Calculated properties

Q: What does r2SCAN+rVV10 give for SrZnO2 (Pnma) (partner: Pt(111))?
A: The work of adhesion to Pt(111) by r2SCAN+rVV10 is 1.29 J/m².

Task: estimate the r2SCAN with independent particles and HSE06's gap, at long wavelengths result for NaB3Se5 (Pna21) (gap: HSE06, wavelength: 589, thickness: 500).
Answer: long-wave refractive index by independent particles 2.27 and long-wave birefringence by independent particles 0.197

Q: What does r²SCAN give for Al₃Co₂Ba (Cmcm)?
A: The states at the Fermi level is 0.57 per eV per atom.

Task: estimate the r2SCAN+D3(BJ) result for the point defect V_Hf⁰ (site 3 of 3) in Ta₂Hf₃S₂Se₈ (Cm) (30-atom supercell).
Answer: mean outward shift of the defect site's first shell of neighbours 0.002 Å and largest shift of a host atom 0.325 Å

Q: What does r2SCAN+U+rVV10 give for Na6NiBr6Cl2 (Fm-3m)?
A: The net moment is 0.00 μB per atom.

Q: What does SevenNet-l3i5 (machine-learned potential) give for MgYCu2 (Fm-3m)?
A: The lowest optical phonon at the zone centre (negative if imaginary) is 87.89 cm⁻¹.

Task: estimate the r2SCAN+rVV10 result for the (001) surface of Pb2Se11 (P1).
Answer: surface energy 0.15 J/m²

Q: What does the study of doping limits (r2SCAN, against HSE06's band edges) give for Ga₆Ba₂O₁₁ (Pnnm)?
A: The n-type doping limit below the conduction-band bottom is 0.02 eV and the p-type doping limit above the valence-band top is 1.07 eV.

Q: What does r²SCAN give for Al₁₂FeCr (Amm2)?
A: The net moment is 0.03 μB per atom.

Q: What does TM give for ScZr2Rh4Zn (R-3m)?
A: The density of states within about 0.2 eV of the Fermi level is 0.627 states/eV per atom.

Q: What does r2SCAN + spin-orbit coupling give for conduction electrons in ordered Mg₀.₈Cd₀.₂Se (P3m1)?
A: The Seebeck coefficient at 300 K (doping 1e+18 per cm³) is -320 μV/K, the Seebeck coefficient at 300 K (doping 1e+19 per cm³) is -129 μV/K and the Seebeck coefficient at 300 K (doping 1e+20 per cm³) is -17 μV/K.

Q: What does r2SCAN+rVV10 give for B₂SO₆ (Cc)?
A: The density is 2.42 g/cm³, the energy above competing phases is 27 meV/atom and the cohesive energy is 5.62 eV/atom.